Simulation summary

Compound & Space group & System & Functional & Result \\
\hline
tetragonal LiSiBO₄ & I4̄, No. 82 & electron transport & HSE06 + SOC & Seebeck coefficient at 900 K and a carrier concentration of 1e+18 cm⁻³ -564 μV K⁻¹; Seebeck coefficient at 900 K and a carrier concentration of 1e+19 cm⁻³ -367 μV K⁻¹; Seebeck coefficient at 900 K and a carrier concentration of 1e+20 cm⁻³ -181 μV K⁻¹ \\
rhombohedral La₄Ti₃O₁₂ & R3̄, No. 148 & - & DFT (PBEsol) & formation energy -3.48 eV/atom \\
rhombohedral Bi₆MoO₁₂ & R3̄, No. 148 & - & r2SCAN meta-GGA & Mo–O nearest-neighbor distance 1.93 Å; Bi–O nearest-neighbor distance 2.16 Å \\
MnCo2 & Cmcm & (010) surface, ending in Co over Co & r2SCAN meta-GGA & work function φ 4.79 eV \\
monoclinic Sc₄Mo₂Zn₃C₃ & C2/c, No. 15 & - & r2SCAN meta-GGA & DOS at E_F 0.48 per eV per atom \\
Fe3RhIr6 & P21/m & - & r2SCAN meta-GGA & net magnetization 0.00 μ_B/atom \\
monoclinic Sr₂Ti₆O₁₁N₂ & Cm, No. 8 & - & r2SCAN meta-GGA & hole effective mass along the b axis 3.3 m0 \\
Mo2RuB2 & Pnnm & dilute O solute on B's site & r2SCAN meta-GGA & solution energy referenced to the solute chemical potential at saturation 3.70 eV; relaxation volume ΔV_rel 3.2 Å³ per solute atom \\